## La2NiSiS6 in P4/mmm, tetragonal
WC results
volume of the conventional unit cell: 189.8 Å³
number of formula units Z: 1

## Ge4SnSiN8 in R3m, rhombohedral
PBEsol results
unit-cell volume (hexagonal axes): 428.7 Å³
number of formula units Z: 3

## TiAlMo5 in Fmm2, orthorhombic
PBEsol results
cell volume V: 427.7 Å³
number of formula units Z: 4

## Ru6CoNi3 in P4mm
PET-OMat-S (machine-learned potential) results
unit-cell volume: 126.4 Å³
number of formula units Z: 1